With r2SCAN+rVV10, we obtain for diamond-cubic Ge in Fd-3m a cell volume (8 atoms) of 182.0 Å³ and a volume per atom of 22.76 Å³.

Calculations on InBTeF₄ in No. 216 with DFT-PBEsol yield a volume of the unit cell of 422.9 Å³, a number of atoms in the cell of 28 and a volume per atom of 15.10 Å³.

With r2SCAN+U, we obtain for In₃VO₆ (indium vanadium oxide) in No. 146 a cell volume V (hexagonal axes) of 362.4 Å³ and a number of formula units Z of 3.

With DFT (r2SCAN), we obtain for MoMn₂P (molybdenum manganese phosphide) in No. 63 a unit cell volume (16 atoms) of 206.1 Å³.

With EAM (force field), we obtain for intermetallic WAg in No. 221 a cell volume V of 32.97 Å³, a number of atoms in the cell of 2 and a volume per atom of 16.48 Å³.

Calculations on intermetallic Fe₃Co₂Ni in No. 156 with DFT-PBEsol (remark: not the ground state) yield a volume of the unit cell (6 atoms) of 62.12 Å³ and a volume per atom of 10.35 Å³.

With DFT (r2SCAN), we obtain for Ag₂₄P₃₆H in No. 12 a cell volume V (122 atoms) of 2364 Å³.

Calculations on LuAlO3 in Cmcm with DFT (r2SCAN) yield a cell volume V of 724.8 Å³ and a number of formula units Z of 12.

Calculations on Mn3OsO6 in P1 with r2SCAN+U yield a conventional cell volume of 110.5 Å³ and a number of formula units Z of 1.

Calculations on ScAlF₆ (scandium aluminum fluoride) in No. 225 with SOGGA11 yield a unit-cell volume (Z = 4) of 480.2 Å³.

Calculations on LaIrCuGa2 in P4/nmm with DFT (r2SCAN) yield a conventional cell volume of 185.3 Å³ and a number of atoms in the cell of 10.

Calculations on intermetallic Mg₆PdIn₂ in No. 189 with DFT (r2SCAN) yield a cell volume V of 189.6 Å³, a number of formula units Z of 1 and a volume per atom of 21.07 Å³.

Calculations on In₅PAs₄ in No. 82 with DFT (LDA) yield a unit cell volume of 538.5 Å³, a number of formula units Z of 2 and a volume per atom of 26.92 Å³.

Calculations on intermetallic Hf₄Mn₂Fe₃Co₃ in No. 2 with DFT-PBEsol yield a conventional cell volume (12 atoms) of 160.2 Å³.

Calculations on Sb₂O₃ in No. 227 with DFT (r2SCAN) yield a volume of the unit cell of 1442 Å³ and a number of formula units Z of 16.

With PET-OMat-S (machine-learned potential), we obtain for ZnO in F-43m a unit cell volume (8 atoms) of 99.17 Å³.

Calculations on In₂GeTe in No. 122 with r2SCAN+rVV10 yield a cell volume V of 515.0 Å³ and a number of atoms in the cell of 16.

With DFT (r2SCAN), we obtain for SrAuSeF in No. 129 a unit cell volume of 159.7 Å³ and a number of atoms in the cell of 8.

Calculations on intermetallic Nb₅Ni in No. 65 with PET-OMat-S (machine-learned potential) yield a unit cell volume of 205.4 Å³, a number of formula units Z of 2 and a volume per atom of 17.11 Å³.

With hybrid DFT (HSE06), we obtain for intermetallic PdAgZnIn in No. 216 a unit cell volume (Z = 4) of 269.9 Å³.

Calculations on GeSiC₂ in No. 187 with rev-vdW-DF2 yield a volume of the unit cell of 60.24 Å³, a number of formula units Z of 1 and a volume per atom of 15.06 Å³.

With N12-SX, we obtain for IrCd2 in Fm-3m a volume of the conventional unit cell of 256.5 Å³, a number of formula units Z of 4 and a volume per atom of 21.37 Å³.

Calculations on WMoS₂Se₂ in No. 6 with PBE+D3(BJ) yield a unit-cell volume of 223.7 Å³, a number of formula units Z of 2 and a volume per atom of 18.64 Å³.

With DFT (r2SCAN), we obtain for CeRhAs in Pnma a unit cell volume (Z = 4) of 242.3 Å³.